## MoHfLi2O6 in R3, #146
r2SCANh results
calculated minimum direct band gap: 3.88 eV
density ρ: 6.06 g/cc
decomposition energy (negative if stable): 99 meV per atom

## PuLiCsCl6 in P-31c, #163
HSE06 results
calculated minimum direct band gap: 2.94 eV

## monoclinic MgBa2Si2O7
HSE06 results
calculated minimum direct band gap: 6.40 eV
calculated band gap with SOC: 6.25 eV
experiment: MgBa2Si2O7 (phase not stated): band gap 7.44 eV (approximate, host of Eu-doped phosphor, photoluminescence excitation)

## SnHfO3 in R-3, #148
HSE06 results
calculated minimum direct band gap: 4.40 eV

## Ga2BaAs2 in P21/c, #14
HSE06 results
calculated minimum direct band gap: 1.82 eV

## TaRbF6 in R-3, #148
HSE06 results
calculated minimum direct band gap: 8.67 eV
calculated band gap with SOC: 8.54 eV
calculated minimum direct band gap with spin-orbit coupling: 8.57 eV

## WZn2MgN4 in I-42m, #121
HSE06 results
calculated minimum direct band gap: 3.60 eV
calculated band gap with SOC: 3.53 eV
calculated minimum direct band gap with spin-orbit coupling: 3.53 eV

## PaAg2Cs2Se4 in C2/m, #12
HSE06 results
calculated minimum direct band gap: 2.01 eV

## Sc2Sr3O5I2 in I4/mmm, #139
HSE06+D3 results
calculated minimum direct band gap: 5.31 eV
density ρ: 5.08 g/cc
decomposition energy (negative if stable): 9 meV per atom

## Sc3TeCl7 in P3m1, #156
HSE06 results
calculated minimum direct band gap: 3.22 eV
calculated band gap with SOC: 3.01 eV
calculated minimum direct band gap with spin-orbit coupling: 3.03 eV

## Rb2Nd2US6 in C2/m
HSE06 results
remark: 4f levels left out
calculated minimum direct band gap: 2.67 eV

## C16H10CdN4O4S2 in P-1
HSE06 results
calculated minimum direct band gap: 3.69 eV
calculated band gap with SOC: 3.69 eV

## zincblende BePo
HSE06 results
calculated minimum direct band gap: 2.46 eV

## pyrite-type RuTe2
HSE06 results
calculated minimum direct band gap: 1.00 eV

## MnSr2S3 in Pnma, #62
HSE06 results
calculated minimum direct band gap: 3.04 eV

## CeLi3S3 in R-3, #148
r²SCAN results
calculated minimum direct band gap: 0.96 eV